DFT results

crystal & space group & functional & remark & result \\
\hline
trigonal HfSi2CGe2 & P3m1 & DFT-PBE & doubtful: the cells may differ in a second way, such as a distortion that only some of them made, so their differences needn't come from the stated change & volume of the unit cell 100.6 Å³; number of atoms in the cell 6 \\
trigonal ZrNb2Ba3O9 & P-3m1 & SevenNet-0 (machine-learned potential) & - & volume of the unit cell 220.1 Å³; number of atoms in the cell 15 \\
K3SmGa3B12S12I & P6322 & revPBE & - & volume of the unit cell (Z = 2) 1429 Å³ \\
Fe3Co3Ni & Fmm2 & DFT-PBEsol & - & volume of the unit cell (Z = 4) 300.5 Å³; volume per atom 10.73 Å³ \\
monoclinic W3Ta & P2/m & DFT-r2SCAN & - & volume of the unit cell 65.22 Å³; number of formula units Z 1; volume per atom 16.31 Å³ \\
V2NbMoC3 & R3m & SG4 & - & volume of the unit cell (hexagonal axes, Z = 3) 222.6 Å³; volume per atom 10.60 Å³ \\
orthorhombic Rh3Fe2Si & Cmmm & DFT-r2SCAN & - & volume of the unit cell (24 atoms) 314.2 Å³ \\
orthorhombic TiCr2La2RaO9 & Cmmm & r2SCAN+U & - & volume of the unit cell 366.3 Å³; number of formula units Z 2; volume per atom 12.21 Å³ \\
trigonal AsAl3N2P2 & P3m1 & DFT-PBEsol & - & volume of the unit cell (Z = 1) 124.4 Å³ \\
cubic RuFe7 & Fm-3m & r2SCAN+rVV10 & - & volume of the unit cell (Z = 4) 397.8 Å³ \\
LaRhIrSi2 & I-4m2 & DFT-r2SCAN & - & volume of the unit cell (10 atoms) 176.4 Å³; volume per atom 17.64 Å³ \\
rhombohedral SnHfO4 & R-3m & RPBE+U & - & volume of the unit cell (hexagonal axes) 203.8 Å³; number of formula units Z 3 \\
Fr2O & Pnma & r2SCAN+rVV10 & - & volume of the unit cell 400.2 Å³; number of atoms in the cell 12 \\
3C-SiC & F-43m & DFT-PBEsol & - & volume of the unit cell 82.72 Å³; number of formula units Z 4 \\
orthorhombic Zr2N2Te & Immm & DFT-r2SCAN & - & volume of the unit cell 196.8 Å³; number of atoms in the cell 10; volume per atom 19.68 Å³ \\
SiSn & P-6m2 & DFT-PBEsol & - & volume of the unit cell (8 atoms) 215.0 Å³ \\
orthorhombic V3Sc2O6 & Pnma & r2SCAN+U & - & volume of the unit cell (Z = 4) 486.2 Å³; volume per atom 11.05 Å³ \\
SnGeO3 & R-3 & r2SCAN+rVV10 & - & volume of the unit cell (hexagonal axes) 438.0 Å³; number of atoms in the cell 30 \\
trigonal VZrS4 & P-3m1 & PBE+D3(BJ) & - & volume of the unit cell 114.2 Å³; number of formula units Z 1 \\
tetradymite Bi2Te2S & - & r2SCAN+rVV10 & - & volume of the unit cell (hexagonal axes, 15 atoms) 480.6 Å³ \\
cubic CaGeO3 perovskite & - & AFQMC & - & volume of the unit cell 52.03 Å³; number of formula units Z 1 \\
orthorhombic AuNb5 & Cmmm & DFT-r2SCAN & - & volume of the unit cell 213.2 Å³; number of atoms in the cell 12; volume per atom 17.77 Å³ \\
orthorhombic ZrSc7 & Pmm2 & DFT-r2SCAN & - & volume of the unit cell (8 atoms) 197.5 Å³ \\
Pb3SeTe2 & P-3m1 & DFT-PBEsol & - & volume of the unit cell 190.0 Å³; number of formula units Z 1; volume per atom 31.67 Å³ \\
trigonal TiWS2Se2 & P3m1 & r2SCAN+D3(BJ) & - & volume of the unit cell (6 atoms) 118.9 Å³ \\
orthorhombic GaIn5P4Sb2 & C222 & DFT-PBEsol & - & volume of the unit cell 653.0 Å³; number of formula units Z 2 \\
orthorhombic AlPd2Ni4Ti5 & Imm2 & PET-OMat-S (machine-learned potential) & - & volume of the unit cell 336.5 Å³; number of formula units Z 2; volume per atom 14.02 Å³ \\
ZnHfO3 & R3c & DFT-r2SCAN & - & volume of the unit cell (hexagonal axes) 344.1 Å³; number of atoms in the cell 30 \\
hexagonal Pd12FeTi3 & P-6m2 & DFT-r2SCAN & - & volume of the unit cell (Z = 1) 234.9 Å³ \\
tetragonal ordered K0.5Rb0.5H & P4/mmm & vdW-DF-C09 & - & volume of the unit cell 81.39 Å³; number of atoms in the cell 4 \\
orthorhombic Al2SiO5 & Cmcm & MACE-MPA-0 (machine-learned potential) & - & volume of the unit cell (Z = 4) 303.5 Å³; volume per atom 9.483 Å³ \\
CsCdCO3F & P-6m2 & BLYP & - & volume of the unit cell 120.0 Å³; number of atoms in the cell 7 \\